First-principles data

With DFT (r2SCAN), we obtain for rhombohedral TiBaO3 (remark: doubtful: two programs disagree under PBEsol) a mean coefficient of linear thermal expansion at T = 300 K of 6.913 ppm/K, a c-axis coefficient of thermal expansion (CTE) at 300 K of 5.284 ppm/K and a Grüneisen γ(300 K) of 0.953. Experiment gives TiBaO3 (P4mm) a linear thermal expansion coefficient of 6 10⁻⁶/K (273 to 323 K) and a linear thermal expansion coefficient of 6.2 10⁻⁶/K (single crystal, along c, 277 to 293 K). Experiment gives TiBaO3 (tetragonal perovskite, P4mm) a Grüneisen parameter of 1 (293 K).